Simulation summary

r2SCAN predicts that tetragonal Hf-Ru-Al compound Hf₅Ru₄Al (space group P4/mmm, #123) has an average interband contribution to Im(ε) in the 800–2500 nm range of 34.

r²SCAN+rVV10 gives rhombohedral beryllium telluride (BeTe) (space group R-3m, #166) a monolayer ionization energy of 5.01 eV, an electron affinity of the monolayer of 2.64 eV, a layer height h from lowest to highest nucleus of 3.41 Å, a layer strain upon isolation from the bulk of 0.0 %, a center-to-center distance between adjacent layers in the bulk of 6.96 Å and a minimum interatomic separation between neighbouring layers of 4.21 Å.

r²SCAN+rVV10 gives triclinic KHSe₃ (space group P-1, #2) a hole DOS effective mass of 3.9 m_e, an effective DOS Nv (T = 300 K) of 2e+20 cm^-3 and an energy separation ΔE to the next valence band of 0.40 eV.

r²SCAN+rVV10 predicts that La4YSb5 (space group I4/m) has a solar absorptance at zero transmittance of 61 %, a visible transmittance T_vis at a film thickness of 10 nm of 38 %, a hyperbolic bandwidth of 0.00 eV and an average interband contribution to Im(ε) in the 800–2500 nm range of 11.

r²SCAN+rVV10 predicts that tetragonal Sr-Ca-Bi compound SrCaBi (space group P4/nmm, #129) has a λ at the reflectance dip of 550 nm and a reflectance at the dip of 30 %.

r2SCAN gives hexagonal Sr₂Au₆Ge₃ (strontium gold germanide) (space group P-62m, #189) (remark: metallic, and in good metals electrons carry most of the heat) a bulk-to-shear modulus ratio of 4.56, a P-wave velocity VP of 2.96 km s⁻¹, a vt of 1.22 km s⁻¹, an average speed of sound of 1.38 km s⁻¹, a ΘD of 147 K and a theoretical minimum κL of 0.38 W m⁻¹ K⁻¹.

r2SCAN predicts that cubic strontium nitrate (Sr(NO₃)₂) (space group Pa-3, #205) (remark: without LO-TO splitting) has a highest Γ-point phonon frequency of 1460 cm-1.

r2SCAN predicts that monoclinic Ca₅Si₄ (calcium silicide) (space group C2/m, #12) has an intensity reflection coefficient at 450 nm of 46 %, an intensity reflection coefficient at 550 nm of 46 %, an intensity reflection coefficient at 633 nm of 40 % and an intensity reflection coefficient at 650 nm of 40 %.

r²SCAN+U gives CsBaPuCl6 (space group P-31c) a magnitude of the Ba quadrupole coupling constant of 33.9 MHz, a highest pure quadrupole resonance frequency of barium of 17.0 MHz, an electric field gradient Vzz at Cl of 3.36 ×10²¹ V/m², a η of the EFG at Cl of 0.61, a magnitude of the Cl quadrupole coupling constant of 6.65 MHz and a highest pure quadrupole resonance frequency of chlorine of 3.53 MHz.

r²SCAN+DMFT at 600 K with a fixed double counting predicts that orthorhombic Ca₂CoRh₄B₄ (calcium cobalt rhodium boride) (space group Fmmm, #69) (double counting: fixed, bands: r2scan, kelvin: 600) has a DMFT magnetic-ion character of the band-edge states (lesser of the two edge values, 0 if there is no gap or a broad band defines it) of 0.00 %.

PBEsol predicts that tetragonal CrNbCN (space group P4/mmm, #123) has a mean density of states in a window of roughly ±0.4 eV centred on EF of 0.384 states/eV per atom and a highest spin moment of any atom of 2.146 μB.

r²SCAN+U predicts that triclinic MgFe(CO₃)₂ (space group P-1, #2) has a ΔEf of -2.0 eV/atom.